Simulation summary

## hexagonal MoTe2 (0001) on top of M-LiTa3O8 (11-1)
r2SCAN+rVV10 results
work of separation: 0.328 J/m²
shortest distance across: 3.01 Å
interface dipole: -0.0630 eV